- VMo2 (I4/mmm): PBEsol+DMFT electronic specific heat coefficient 4.245 mJ/(mol K²)